Calculated properties

We ran r2SCAN on iridium-193 Mössbauer spectra of Al4Ir2LaRh in R-3m and found that its isomer shift against Ir metal (Ir) is 0.36 mm/s.

We ran r2SCAN on iridium-193 Mössbauer spectra of Ir2MnNb in P4/mmm and found that its isomer shift against Ir metal (Ir) is 0.94 mm/s.

When iridium-193 Mössbauer spectra of Ga4IrLa2Rh3 in P-4m2 is calculated with r2SCAN, the isomer shift against Ir metal (Ir) is -0.03 mm/s.

We ran r2SCAN on the 193Ir Mössbauer spectrum of Fe2Ir in C2/m and found that its isomer shift against Ir metal (Ir) is 0.54 mm/s.

When the 193Ir Mössbauer spectrum of ScIrPtZn in F-43m is calculated with r2SCAN, the isomer shift against Ir metal (Ir) is -0.20 mm/s and the quadrupole splitting (Ir) is 0.00 mm/s.

When iridium-193 Mössbauer spectra of FeIrTaZn in F-43m is calculated with r2SCAN, the isomer shift against Ir metal (Ir) is 1.08 mm/s.

We ran r2SCAN on iridium-193 Mössbauer spectra of Ge2IrSr2 in C2/m and found that its isomer shift against Ir metal (Ir) is 0.49 mm/s.